{"formula": "I4/mmm TiAl3(112) on Pm-3m Sr3BiN(100)", "xc": "r²SCAN+rVV10", "remark": "this method failed a lab check: work of separation", "interfacial work of separation [J/m²]": 1.50}
{"formula": "Pm-3m RuAl(100) on a P-421m BaS3(001) substrate", "xc": "r²SCAN+rVV10", "remark": "this method failed a lab check: work of separation", "interfacial work of separation [J/m²]": 3.74}
{"formula": "Fm-3m ThGe(100) on a Fm-3m ThSe(100) substrate", "xc": "r²SCAN+rVV10", "interfacial work of separation [J/m²]": 2.04, "closest atomic contact across the interface [Å]": 3.01, "ΔΦ (ThGe relative to ThSe) [eV]": 1.07}
{"formula": "P63/mcm Sc5Ge3(0001) on I41/a SrWO4(112)", "xc": "r²SCAN+rVV10", "remark": "this method failed a lab check: work of separation", "interfacial work of separation [J/m²]": 1.67}